Simulation summary

r2SCAN predicts that Ga2NAs [P3m1] has a lattice parameter along the a axis of 3.598 Å, a cell length c of 11.89 Å, a calculated density of 5.692 g/cm3, an avg. NN distance r_NN of 2.112 Å, a shortest bond length from N to its first coordination sphere of 1.939 Å and a distance from N to its farthest first-shell neighbor of 2.139 Å.
r2SCAN predicts that SrPdSb [No. 194] has a lattice parameter along the a axis of 4.538 Å, a cell length c of 9.210 Å, a calculated density of 6.386 g/cm3 and an avg. NN distance r_NN of 2.909 Å.